CaCu2GeSe4 [I-4, No. 82] was studied in DFT (PBEsol), where its median photon energy of the optical transitions equals 1.976 eV.
Pd5Ge(011) [C2/m, No. 12] was studied in RPBE, where its E_vac − E_F equals 4.6 eV.